Simulation summary

Formula & Symmetry & Case & Method & Remark & Result \\
\hline
RhLi3O4 & Cmmm & -2% biaxial strain parallel to (010) & PBEsol+SOC & - & largest spin moment on one atom 0.910 μB; largest orbital moment on one atom, in size 0.021 μB \\
Cu2V5Ta5 & Pmmm & superlattice with a 1 + 1 repeat & PET-OMAD-S (machine-learned potential) & - & formation energy 0.13 eV/atom \\
amorphous Sr50Si42Mg8 oxide & - & - & HSE06 hybrid DFT & a learned potential made the glass & calculated gap with tail states 5.311 eV \\
V8Ti5 & R-3m & - & r2SCAN + SOC & - & spin magnetisation 0.22 T \\
Ga2SeTe2 & Cc & -1.5% biaxial strain parallel to (010) & GGA-PBEsol & doubtful & mean electronic relative permittivity 10.19; long-wavelength refractive index (mean over directions) 3.193 \\
AgCu3I4 & P-43m & - & r2SCAN meta-GGA & - & formation energy -0.21 eV/atom \\
TaNb2AlB8 & P6/mmm & - & PET-OMAD-S (machine-learned potential) & - & elastic constant C44 77.21 GPa; Poisson's ratio (Hill average) 0.260; longitudinal speed of sound in a polycrystal 7.427 km/s; transverse speed of sound in a polycrystal 4.231 km/s; elastic Debye temperature 674.0 K \\
BaAu2S4O16 & C2/m & - & HSE06 hybrid DFT & - & electronic permittivity 2.75; refractive index 1.66; birefringence 0.368; reflectance below the gap 0.061; electronic polarisability 33.4 Å³ per formula unit \\
Mg3CaSe4 & Cm & - & r2SCAN meta-GGA & - & volume 28.4 Å³/atom \\
ThCsS2F & P21/m & - & r2SCAN+rVV10 & - & mean Bader basin volume (Cs) 38.0 Å³; mean Bader basin volume (Th) 20.9 Å³; mean Bader basin volume (S) 36.7 Å³; mean Bader basin volume (F) 18.2 Å³ \\
In9Co2Sr & P6/mmm & - & r2SCAN meta-GGA & - & volume 23.1 Å³/atom \\
Be9Ta2Ti & R-3m & - & r2SCAN meta-GGA & - & plasma frequency 2.98 eV; rms Fermi velocity 3.27 ×10⁵ m/s; resistivity times mean free path 20.1 ×10⁻¹⁶ Ω m²; lowest plasma frequency 2.65 eV; highest plasma frequency 3.13 eV; resistivity times mean free path along best axis 18.3 ×10⁻¹⁶ Ω m² \\
CuC2O2N2H10Cl2 & P-1 & - & r2SCAN+rVV10 & - & vibrational free energy (50 K) 210 meV/atom; vibrational free energy (100 K) 209 meV/atom; vibrational free energy (200 K) 201 meV/atom; vibrational free energy (298 K) 189 meV/atom; vibrational free energy (600 K) 131 meV/atom; vibrational free energy (1000 K) 17 meV/atom \\
SnGd4PTe2 & Imma & C2/m configuration, 62% heteroatomic pairs & HSE06 hybrid DFT & doubtful: it includes the strain energy of another functional's geometry & energy relative to the P2/m order with 46% unlike pairs 73.73 meV/atom \\
GeBN2Cl & Cmcm & - & r2SCAN+rVV10 & - & volume 17.9 Å³/atom \\
Cu3PSe2S2(100) slab & Pmn21 & CuPSe2-terminated, with S beneath, from the bulk band edges & HSE06 hybrid DFT & - & surface electron affinity 4.40 eV \\
Pt9Ti2Zr & P4/mmm & - & r2SCAN meta-GGA & - & electrons per atom (filled shells, Zr 4d) 2.9; band centre from the Fermi level (filled shells, Zr 4d) -4.36 eV; electrons per atom (filled shells, Ti 3d) 2.7; band centre from the Fermi level (filled shells, Ti 3d) -3.57 eV; electrons per atom (filled shells, Pt 5d) 9.0; band centre from the Fermi level (filled shells, Pt 5d) -4.19 eV \\
Ga2CuKCl8 & P-3 & - & HSE06 hybrid DFT & - & calculated band gap 3.62 eV \\
TiAg3S4 & P-43m & - & GGA-PBEsol & - & density of states within about 0.2 eV of the Fermi level 0.620 states/eV per atom; shear modulus (Hill average) 10.74 GPa; Young's modulus (Hill average) 28.85 GPa; elastic constant C11 59.84 GPa; elastic constant C12 15.92 GPa; elastic constant C44 6.36 GPa \\
La2TlSbO7 & Imma & - & r2SCAN meta-GGA & - & electron mass (along b) 0.37 m_e; electron mass (along c) 0.42 m_e; electron mass (along a) 0.43 m_e \\
AuTiHf2C & P4/mmm & - & r2SCAN meta-GGA & - & quadrupole coupling size (Ti) 81.7 MHz; highest NQR line (Ti) 17.5 MHz; field gradient Vzz (C) -0.19 ×10²¹ V/m²; field gradient's asymmetry (C) 0.00 \\
SrAu2SnSe4 & I222 & - & r2SCAN+rVV10 with HSE06 band edges & - & p type limit above valence band -0.42 eV \\
CaCe2PuN4 & Imma & - & r2SCAN meta-GGA & - & net magnetic moment 0.74 μB/atom \\
Ga3CuY3 & C2/m & - & r2SCAN meta-GGA & - & formation energy -0.67 eV/atom \\